1. Hf4IrSi in P4/mcc: DFT-r2SCAN reflectance (λ = 450 nm) 46 %, reflectance (λ = 550 nm) 51 %, reflectance (λ = 633 nm) 55 %, reflectance (λ = 650 nm) 55 %
2. Nb3Ru3Pd2 in Pmmm: DFT-r2SCAN reflectance (λ = 450 nm) 59 %, reflectance (λ = 550 nm) 65 %, reflectance (λ = 633 nm) 64 %, reflectance (λ = 650 nm) 64 %